Computed values

* Sr$_3$Pt$_7$Sn$_2$ (space group R$\bar{3}$m, no. 166): r2SCAN meta-GGA formation energy -0.80 eV per atom
* SnGeSi$_{10}$ (space group P3m1, no. 156): GFN1-xTB (tight binding) (remark: without LO-TO splitting) maximum zone-center phonon frequency (no LO-TO splitting) 466 cm-1
* TiRhNiCu (space group Pmmm, no. 47), using the HfRhNiCu cell parameters: HSE06 hybrid DFT lowest zone-centre optic mode frequency (negative when imaginary) 84.08 cm-1
* BaAg3Si (space group P4/nmm): r2SCAN meta-GGA formation energy -0.23 eV per atom